tetragonal Hf$_{4}$VN$_{4}$ (I4/m, tetragonal)
functional: DFT (r2SCAN)
magnetic moment: 0.14 μB per atom

rhombohedral SbCr$_{2}$AlO$_{6}$ (R3, rhombohedral)
functional: HSEsol
magnetic moment: 0.60 μB per atom

MnCO3 (manganous carbonate) (P2/c)
functional: r²SCAN+U
magnetic moment: 0.00 μB per atom

trigonal RbKUCl$_{6}$ (P-31c, trigonal)
functional: r²SCAN+U
magnetic moment: 0.22 μB per atom

tetragonal Sr$_{2}$FeO$_{2}$F$_{2}$ (I4/mmm, tetragonal)
functional: MS-B86bl
magnetic moment: 0.52 μB per atom

CaHf2SnS6 (Pmc21)
functional: r²SCAN+rVV10
magnetic moment: 0.00 μB per atom

CeVSe3 (Cmcm)
functional: DFT (r2SCAN)
magnetic moment: 0.60 μB per atom

trigonal Zr$_{3}$Fe$_{8}$Al (P3m1, trigonal)
functional: DFT (r2SCAN)
magnetic moment: 1.24 μB per atom

tetragonal MoSbO$_{4}$ (I4$_{1}$md, tetragonal)
functional: hybrid DFT (HSE06)
remark: the magnetic order is undecided
magnetic moment: 0.00 μB per atom

Ti2SnO5 (Pbam)
functional: DFT (r2SCAN)
magnetic moment: 0.00 μB per atom

1T-hafnium diselenide (P-3m1, trigonal)
functional: r²SCAN+rVV10
magnetic moment: 0.00 μB per atom

Cr3Rh7 (C2/m)
functional: DFT (r2SCAN)
magnetic moment: 0.00 μB per atom

TaV4Ru5 (P4/mmm)
functional: DFT (r2SCAN)
magnetic moment: 0.16 μB per atom

Hf5VRu4 (P4/mmm), (110) surface, 6.8 Å film
functional: HISS
magnetic moment: 0.27 μB per atom

tetragonal Mn$_{2}$Co$_{4}$SiGe (P4/mmm, tetragonal), superlattice with 1/1 periodicity
functional: hybrid DFT (HSE06)
magnetic moment: 1.28 μB per atom

orthorhombic Mn$_{5}$In (Cmmm, orthorhombic), +2% [010] uniaxial strain
functional: BEEF-vdW
magnetic moment: 0.55 μB per atom

monoclinic KH$_{2}$PO$_{3}$S (Cm, monoclinic)
functional: HSE06+D3
magnetic moment: 0.00 μB per atom

orthorhombic Mn$_{5}$Ga$_{6}$ (Immm, orthorhombic)
functional: DFT (r2SCAN)
magnetic moment: 1.46 μB per atom

Mn9Ga5Al2 (P4/mmm)
functional: DFT (r2SCAN)
magnetic moment: 0.00 μB per atom

hexagonal GdGaAl (P-6m2, hexagonal)
functional: DFT (r2SCAN)
magnetic moment: 0.00 μB per atom

Sc3TaO7 (C2/m)
functional: DFT (r2SCAN)
magnetic moment: 0.00 μB per atom

tetragonal Sr$_{2}$MnNi$_{3}$Ge$_{4}$ (P-4m2, tetragonal)
functional: DFT (r2SCAN)
magnetic moment: 0.34 μB per atom

AcGaIO6 (P312)
functional: DFT (r2SCAN)
magnetic moment: 0.11 μB per atom

rhombohedral Fe$_{5}$Al$_{2}$ (R-3m, rhombohedral)
functional: PBEsol+SOC
magnetic moment: 1.43 μB per atom